We ran HSE06 on Sn<sub>7</sub>Ge<sub>3</sub>PbSi (space group P3m1) and found that its volume of the unit cell is 372.8 Å³, its number of formula units Z is 1 and its volume per atom is 31.06 Å³.
We ran r2SCAN on ZrPt<sub>2</sub>Cu (space group Pmmn) and found that its unit-cell volume is 125.7 Å³, its number of formula units Z is 2 and its volume per atom is 15.71 Å³.
We ran r2SCAN+U+rVV10 on CuSeO<sub>3</sub> (space group C2/m) and found that its volume of the unit cell (Z = 4) is 267.6 Å³ and its volume per atom is 13.38 Å³.
We ran SevenNet-0+D3(BJ) (machine-learned potential) on HfH2SeS (space group C2/m) and found that its volume of the conventional unit cell is 335.3 Å³ and its number of formula units Z is 4.
We ran PBEsol on PbCuAsF (space group P4/nmm) and found that its unit cell volume (8 atoms) is 140.4 Å³.
We ran r2SCAN on K<sub>4</sub>Ge<sub>2</sub>O[B<sub>4</sub>O<sub>8</sub>(OH)]<sub>2</sub> (space group C2/c) and found that its volume of the unit cell (Z = 4) is 1639 Å³.
When Cr<sub>4</sub>ZnGeN<sub>2</sub> (space group P-6m2) is calculated with r2SCAN, the cell volume V (Z = 1) is 93.76 Å³.
When Ga2Al3As5 (space group C2) is calculated with GFN1-xTB (tight binding), the unit cell volume (20 atoms) is 451.6 Å³.
We ran PET-OMAD-S (machine-learned potential) on BaAl<sub>4</sub> (space group I4/mmm) and found that its volume of the unit cell (Z = 2) is 229.4 Å³.
When Sc<sub>2</sub>TaNbO<sub>8</sub> (space group P1) is calculated with PBEsol, the cell volume is 128.5 Å³ and the number of formula units Z is 1.
When W<sub>5</sub>B<sub>21</sub> (space group P6<sub>3</sub>/m) is calculated with optB88-vdW, the volume of the conventional unit cell is 448.2 Å³ and the number of atoms in the cell is 52.
We ran LDA on Ca<sub>3</sub>GeO (space group Imma) and found that its unit cell volume is 400.0 Å³, its number of atoms in the cell is 20 and its volume per atom is 20.00 Å³.
When V6RuCo (space group Pm-3) is calculated with optPBE-vdW, the unit cell volume (8 atoms) is 105.1 Å³ and the volume per atom is 13.14 Å³.
We ran r2SCAN on Ra<sub>2</sub>PbHfO<sub>6</sub> (space group Fm-3m) and found that its unit cell volume (Z = 4) is 622.8 Å³.
We ran RPBE on K2BrI (space group P4/mmm) and found that its unit cell volume is 163.2 Å³ and its number of atoms in the cell is 4.
We ran r2SCAN+rVV10 on beta-SnSe (space group Cmcm) and found that its unit cell volume (8 atoms) is 211.5 Å³ and its volume per atom is 26.44 Å³.